Within r2SCAN meta-GGA, Fe4CuAl5 in P4/mmm is found to have an average Bader volume of Fe of 18.1 Å^3, an average Bader volume of Cu of 17.2 Å^3 and an average Bader volume of Al of 6.9 Å^3.